- tetragonal strontium hafnium oxide, +1.5% strain applied along the [110] axis: LDA (remark: doubtful) hole mass (harmonic mean over directions) 2.422 m_e
- monoclinic AsOF (Cc): r²SCAN+D3(BJ) hole mass (harmonic mean over directions) 1.790 m_e